Computed values

Compound & Symmetry & Method & Result \\
\hline
MgRhPt3 & Cmcm & r2SCAN & mean Bader basin volume (Mg) 4.9 Å³; mean Bader basin volume (Rh) 16.2 Å³; mean Bader basin volume (Pt) 17.9 Å³ \\
intermetallic Sr2Mg4AlSn3 & P-4m2, No. 115 & r2SCAN & mean Bader basin volume (Sr) 22.1 Å³; mean Bader basin volume (Mg) 8.2 Å³; mean Bader basin volume (Al) 36.4 Å³; mean Bader basin volume (Sn) 52.5 Å³ \\
intermetallic Rh2PtZn3 & P4/mmm, No. 123 & r2SCAN & mean Bader basin volume (Rh) 16.1 Å³; mean Bader basin volume (Pt) 18.2 Å³; mean Bader basin volume (Zn) 10.2 Å³ \\
InNaAs2O7 & C2/c, No. 15 & r2SCAN & mean Bader basin volume (Na) 9.0 Å³; mean Bader basin volume (In) 11.4 Å³; mean Bader basin volume (As) 7.8 Å³; mean Bader basin volume (O) 15.8 Å³ \\